Simulation summary

CdIn$_2$Te$_4$ [I$\bar{4}$2m] was studied in r²SCAN+rVV10, where its closest In–Te contact distance equals 2.81 Å and its closest Cd–Te contact distance equals 2.83 Å.
RbBiHg2Br8 [P-1] was studied in r²SCAN+rVV10, where its closest Hg–Br contact distance equals 2.54 Å, its closest Bi–Br contact distance equals 2.84 Å and its closest Rb–Br contact distance equals 3.42 Å.
Within r2SCAN meta-GGA, BaIr3Si2 [P6/mmm] is found to have a closest Ir–Si contact distance of 2.45 Å and a closest Ba–Si contact distance of 3.36 Å.
Within r2SCAN meta-GGA, ordered Hf$_{0.5}$Zr$_{0.5}$CoH$_3$ [Amm2] is found to have a closest Co–H contact distance of 1.62 Å, a closest Hf–H contact distance of 2.12 Å and a closest Zr–H contact distance of 2.13 Å.
LaNi2Al10 [Cmcm] was studied in r2SCAN meta-GGA, where its closest Ni–Al contact distance equals 2.56 Å, its nearest-neighbour spacing d(Al–Al) equals 2.61 Å and its closest La–Al contact distance equals 3.17 Å.
ScYZn$_2$ [P4/mmm] was studied in r2SCAN meta-GGA, where its closest Sc–Zn contact distance equals 2.87 Å and its closest Y–Zn contact distance equals 3.11 Å.
Ge$_4$InIrY$_4$ [C2/m] was studied in r2SCAN meta-GGA, where its closest Ir–Ge contact distance equals 2.47 Å, its nearest-neighbour spacing d(Ge–Ge) equals 2.61 Å, its closest In–Ge contact distance equals 2.85 Å and its closest Y–Ge contact distance equals 2.92 Å.
Within r²SCAN+rVV10, MgIn2Se2S2 [R-3m] is found to have a closest In–S contact distance of 2.38 Å, a closest In–Se contact distance of 2.62 Å and a closest Mg–S contact distance of 2.63 Å.